Calculated properties

PS2 (P-3m1) / rev-vdW-DF2 / volumetric mass density: 2.90 g/cc / signed distance to the hull of all other phases (positive above): 96 meV atom⁻¹ / DOS at the Fermi level: 0.37 per eV per atom
InGa5B2P8 (R3m) / DFT-PBEsol / mean atomic volume: 18.5 Å³/atom